First-principles data

Crystal	Space group	experimental value	Method	Result
CsNaPtSb2	Cmcm, orthorhombic	-	r2SCAN+rVV10 shifted to the HSE06 gap	n_a(589 nm) 3.34; n_b(589 nm) 3.63; refractive index along the c axis at 589 nm 3.80
Ca2Sn3O8	P6_3mc, hexagonal	-	r2SCAN shifted to the HSE06 gap	n_o(589 nm) 1.88; refractive index along the c axis at 589 nm 1.80
Sr2HfO4	P4_2/ncm, tetragonal	-	r2SCAN shifted to the HSE06 gap	n_o(589 nm) 1.91; refractive index along the c axis at 589 nm 1.94
HgMnO3	P-1, triclinic	-	r2SCAN+U shifted to the HSE06 gap	refractive index at 589 nm in a direction 31° from the a axis 2.81; refractive index n for 589 nm light polarised at 18° to the c axis 2.88; principal refractive index at 589 nm (21° from b) 2.90
titanium disulfide (TiS2)	P6_3/mmc, hexagonal	TiS2 (P-3m1): refractive index 3.79 (at 589 nm, only one index listed)	r2SCAN+rVV10 shifted to the HSE06 gap	n_o(589 nm) 4.21; refractive index along the c axis at 589 nm 3.22
C12H6N2S3	P-1	-	r2SCAN+rVV10 shifted to the HSE06 gap	refractive index at 589 nm in a direction 17° from the a axis 1.73; refractive index n for 589 nm light polarised at 49° to the c axis 2.04; principal refractive index at 589 nm (41° from b) 2.60
BaRhV2O8	P-3, trigonal	-	r2SCAN shifted to the HSE06 gap	n_o(589 nm) 2.22; refractive index along the c axis at 589 nm 2.52
C13H11BrO2S	P-1, triclinic	-	r2SCAN+rVV10 shifted to the HSE06 gap	principal refractive index at 589 nm (19° from b) 1.81; refractive index n for 589 nm light polarised at 36° to the c axis 1.88; refractive index at 589 nm in a direction 19° from the a axis 1.96